[r2SCAN+rVV10] MoTeS (R3m, no. 160): convex hull distance ΔE_hull = 56 meV per atom, crystal binding energy relative to isolated atoms = 4.45 eV per atom, calculated density = 6.65 g/cm^3, SOC-corrected formation energy = -0.587 eV per atom